Computed values

Compound, Symmetry, Method, Remark, Result
cubic strontium difluoride, Fm-3m, r2SCAN+D3(BJ)-ATM, -, unit-cell volume (Z = 4) 192.6 Å³; volume per atom 16.05 Å³
Na1 Tl3, P2/m, r²SCAN, -, unit-cell volume 115.4 Å³; number of atoms in the cell 4
Mg1 Pt2 Ta1, P4/mmm, GGA-PBEsol, -, unit-cell volume (4 atoms) 62.63 Å³
H1 Mo1 Ti1, Cm, GGA-PBE, -, unit-cell volume (6 atoms) 69.09 Å³
Br2 Cl1 Pm1, Cmcm, r2SCAN+rVV10, -, unit-cell volume 452.8 Å³; number of atoms in the cell 16; volume per atom 28.30 Å³
orthorhombic indium(II) sulfide, Pnnm, r2SCAN+rVV10, -, unit-cell volume 190.8 Å³; number of atoms in the cell 8; volume per atom 23.85 Å³
Mg1 O2 Zn1, C2/m, PET-OMAD-S (machine-learned potential), -, unit-cell volume 152.7 Å³; number of formula units Z 4; volume per atom 9.543 Å³
Ni1 Si2 Zr1, Pmn21, DFT-LDA, -, unit-cell volume (8 atoms) 109.4 Å³
Ga1 In1 Se1 Te1, Ima2, GGA-PBEsol, -, unit-cell volume (16 atoms) 425.9 Å³
lanthanum pentaphosphide, P21/m, r²SCAN, -, unit-cell volume (12 atoms) 265.7 Å³
nitronium nitrate (nitrogen(V) oxide), -, rev-vdW-DF2, -, unit-cell volume 162.3 Å³; number of atoms in the cell 14
C1 Nb2 O1, R-3m, MACE-MPA-0 (machine-learned potential), -, unit-cell volume (hexagonal axes) 138.7 Å³; number of formula units Z 3; volume per atom 11.56 Å³
TlI, Cmcm, r²SCAN, -, unit-cell volume (8 atoms) 321.8 Å³
Hf1 Pt2 S2 Se4, Cm, PET-OMAD-S+D3(BJ) (machine-learned potential), doubtful: it relaxed to a cell whose proportions differ from the given one's by over 8%, unit-cell volume 346.9 Å³; number of atoms in the cell 18
Mo1 Si4 W1, P4/mmm, r2SCAN+SOC, -, unit-cell volume 80.28 Å³; number of formula units Z 1; volume per atom 13.38 Å³
Ba1 O6 Sr1 Zr2, Pmm2, GGA-PBE, -, unit-cell volume 150.2 Å³; number of formula units Z 1
BT2, Pnma, MACE-MPA-0 (machine-learned potential), -, unit-cell volume (Z = 4) 458.5 Å³
In2 N2 S2 Zr1, P-6m2, GGA-PBEsol, -, unit-cell volume (Z = 1) 124.1 Å³
Ag3 Cu2, I4/mmm, GGA-PBEsol, -, unit-cell volume (10 atoms) 145.4 Å³
HoRh, Pm-3m, RPBE, -, unit-cell volume 40.76 Å³; number of atoms in the cell 2
LiNi2Al, Fm-3m, GGA-PBE, -, unit-cell volume 184.2 Å³; number of formula units Z 4
CoAgAl2, I-4m2, r²SCAN, -, unit-cell volume 109.6 Å³; number of formula units Z 2; volume per atom 13.70 Å³
F8 In2 Mo1 Na1, C2/m, r2SCAN+U, -, unit-cell volume 376.8 Å³; number of atoms in the cell 24; volume per atom 15.70 Å³
Rb3KCa2Pb2, Pm, r²SCAN, -, unit-cell volume 416.8 Å³; number of formula units Z 1
Cu1 In1 S1 Te1, I212121, PET-OMat-S (machine-learned potential), -, unit-cell volume 418.8 Å³; number of atoms in the cell 16
Ni3GaAs3, P-1, r2SCAN+rVV10, -, unit-cell volume 205.4 Å³; number of atoms in the cell 14
Al1 Ga1 Mg1 S1 Se2 Te1, P1, r²SCAN, -, unit-cell volume (Z = 1) 185.3 Å³; volume per atom 26.47 Å³
InGaN2, P2/m, HSE, -, unit-cell volume 131.4 Å³; number of formula units Z 3
Pd2 Rh1 Ti1, P4/mmm, r²SCAN, -, unit-cell volume (Z = 1) 57.84 Å³
Ba1 Ga1 In1 Mg2, Fmm2, r2SCAN+SOC, -, unit-cell volume (Z = 4) 556.0 Å³; volume per atom 27.80 Å³
Ge1 I3, R-3, HSE06+D3, -, "unit-cell volume (hexagonal axes, 24 atoms) 1122 Å³"
Cd4 Mg1 O6 Zn1, Cm, PBE+D3, doubtful: the cell isn't fully relaxed, unit-cell volume 365.9 Å³; number of formula units Z 2; volume per atom 15.24 Å³